MoSTe in P6₃mc was studied in LDA, where its cell volume equals 122.0 Å³, its number of formula units Z equals 2 and its volume per atom equals 20.33 Å³.
LiGaO₂ in Pna2₁ was studied in RPBE, where its unit-cell volume equals 185.6 Å³ and its number of atoms in the cell equals 16.
TiW₂Sb in P4₂/mmc was studied in PBEsol, where its unit cell volume (8 atoms) equals 131.3 Å³.
Cd₂PCl in R3m was studied in r²SCAN, where its unit cell volume (hexagonal axes) equals 336.1 Å³, its number of atoms in the cell equals 12 and its volume per atom equals 28.01 Å³.
rock-salt CdTe was studied in PBEsol, where its unit-cell volume equals 215.8 Å³ and its number of formula units Z equals 4.
Cs₂KPb₂Cl₈ in P1̄ was studied in PBEsol, where its unit cell volume (Z = 1) equals 582.1 Å³ and its volume per atom equals 44.78 Å³.
CeCuGe in P6₃/mmc was studied in PBEsol, where its cell volume V equals 117.8 Å³ and its number of formula units Z equals 2.
HgZnTe₂ in R3m was studied in LDA, where its cell volume (hexagonal axes) equals 363.2 Å³ and its number of atoms in the cell equals 12.
Hg₆Se₄TeS in C222 was studied in PBEsol, where its volume of the conventional unit cell (Z = 2) equals 702.2 Å³.
ZrTa2Al in P4mm was studied in r²SCAN, where its unit cell volume (Z = 1) equals 74.68 Å³.
MgMoIr2 in P4/mmm was studied in PBEsol, where its volume of the unit cell (Z = 1) equals 59.00 Å³ and its volume per atom equals 14.75 Å³.
Within PET-OMAD-S (machine-learned potential), HfSn₃Se₈ in Pm3̄m is found to have a volume of the unit cell (12 atoms) of 299.3 Å³.
half-Heusler HoPtSb was studied in r²SCAN, where its unit cell volume (12 atoms) equals 280.9 Å³ and its volume per atom equals 23.41 Å³.
La₈Zn₂Si in C2/m was studied in r²SCAN, where its volume of the unit cell equals 675.0 Å³ and its number of formula units Z equals 2.
EuIn₂As₂ in P6₃/mmc was studied in LAK, where its cell volume V (Z = 2) equals 294.2 Å³.
AgCdBi in C2/m was studied in PBEsol, where its volume of the conventional unit cell (Z = 4) equals 291.6 Å³.
Within r2SCAN+rVV10, BiNbO₄ in P2₁/c is found to have a volume of the conventional unit cell of 336.0 Å³ and a number of atoms in the cell of 24.
KMnZnAs₂ in I4̄m2 was studied in r²SCAN, where its cell volume (10 atoms) equals 232.9 Å³.
Ga₄AlAs₂P₃ in Imm2 was studied in r²SCAN, where its cell volume V equals 425.1 Å³ and its number of atoms in the cell equals 20.
Within CHGNet 0.3.0 (machine-learned potential), La₂NiP₂ in I4/mmm is found to have a unit cell volume of 249.3 Å³, a number of atoms in the cell of 10 and a volume per atom of 24.93 Å³.
Zr₆FeTe₂ in P6̄2m was studied in PBEsol, where its unit cell volume (Z = 1) equals 183.6 Å³.
LiC2HO2 in P-1 was studied in HSE06, where its cell volume (Z = 2) equals 120.3 Å³.
Within PBE, SrMgF₄ in Cmc2₁ is found to have a unit-cell volume of 334.9 Å³ and a number of atoms in the cell of 24.
Within PBEsol, LaLuCN2O2 in P3m1 is found to have a volume of the unit cell of 102.4 Å³, a number of atoms in the cell of 7 and a volume per atom of 14.63 Å³.